Simulation summary

Q: What does r²SCAN give for PdTaB in Cmcm, #63?
A: The density is 13.35 g/cm³, the cohesive energy is 6.75 eV/atom and the states at Fermi level is 0.345 per eV per atom.

Task: estimate the GGA-PBEsol result for Ga3Ca in Pm-3m, #221.
Answer: density 5.39 g/cm³ and states at Fermi level 0.38 per eV per atom

Task: estimate the r²SCAN result for CoTa2B2 in Immm, #71.
Answer: density 13.47 g/cm³, energy above competing phases 31 meV/atom, cohesive energy 7.30 eV/atom and states at Fermi level 0.50 per eV per atom

Q: What does GGA-PBEsol give for IrCaRbH6 in F-43m, #216?
A: The density is 4.78 g/cm³.

Task: estimate the vdW-DF-cx result for Ba2ZrN2 in P-3m1.
Answer: density 6.10 g/cm³, energy above competing phases 130 meV/atom and states at Fermi level 0.53 per eV per atom

Task: estimate the r²SCAN result for PdZnRb2F6 in I4/m, #87.
Answer: density 4.81 g/cm³, energy above competing phases 43 meV/atom and cohesive energy 3.67 eV/atom

Task: estimate the r²SCAN result for RuTiAs in P-62m, #189.
Answer: density 8.31 g/cm³, cohesive energy 5.39 eV/atom and states at Fermi level 0.95 per eV per atom

Task: estimate the r²SCAN result for HfFeCsTe4 in Cm, #8.
Answer: density 5.53 g/cm³, energy above competing phases 80 meV/atom and cohesive energy 3.71 eV/atom

Task: estimate the r2SCAN+rVV10 result for AgLi2CsPo2 in C2/m, #12.
Answer: density 5.91 g/cm³ and cohesive energy 2.82 eV/atom

Task: estimate the GGA-PBE result for Al2PN in P-4m2, #115.
Answer: density 2.725 g/cm³, mean distance to the nearest neighbour 2.074 Å, lattice constant a 3.501 Å, lattice constant c 4.918 Å and mean distance from the Al site to its 4 nearest neighbours 2.150 Å

Q: What does GGA-PBEsol give for Pa4BiTe3 in Im-3m, #229?
A: The density is 12.49 g/cm³ and the states at Fermi level is 2.41 per eV per atom.

Q: What does r²SCAN give for tellurium(VI) oxide in R-3c, #167?
A: The density is 6.32 g/cm³, the energy above competing phases is -52 meV/atom and the cohesive energy is 3.63 eV/atom.
Experimentally, it has a density of 5.07 g/cm³.

Task: estimate the r2SCAN+rVV10 result for PtO2N2Cl6 in P21/c, #14.
Answer: density 3.56 g/cm³, energy above competing phases -16 meV/atom and cohesive energy 3.08 eV/atom

Task: estimate the BEEF-vdW result for InCa3As3 in Pnma, #62.
Answer: density 4.06 g/cm³

Task: estimate the r²SCAN result for Sc2Ra2O5 in Ima2, #46.
Answer: density 6.77 g/cm³, energy above competing phases 43 meV/atom and cohesive energy 6.10 eV/atom

Q: What does r²SCAN give for AlInCdTe4 in Pc, #7?
A: The density is 5.19 g/cm³ and the cohesive energy is 2.85 eV/atom.